Computed values

Formula & Space group & Case & Method & Result \\
\hline
Mn$_{3}$Ni$_{2}$O$_{8}$ & R-3m, No. 166 & temperature: 300 & Boltzmann equation in the hybrid HSE06 & mean ratio of phonon linewidth to phonon frequency at 300 K from the Boltzmann equation with HSE06 force constants 1.09 %; fractional contribution of the wave-like channel to κ$_{ph}$ at T = 300 K (BTE, HSE06 force constants) 2.45 % \\
MgMnO$_{6}$Te & P4$_{2}$nm, No. 102 & temperature: 300 & Boltzmann equation in the hybrid HSE06 & mean ratio of phonon linewidth to phonon frequency at 300 K from the Boltzmann equation with HSE06 force constants 0.74 %; fractional contribution of the wave-like channel to κ$_{ph}$ at T = 300 K (BTE, HSE06 force constants) 1.29 % \\
BO$_{4}$V & I-4, No. 82 & temperature: 300 & Boltzmann equation in the hybrid HSE06 & mean ratio of phonon linewidth to phonon frequency at 300 K from the Boltzmann equation with HSE06 force constants 15.80 % \\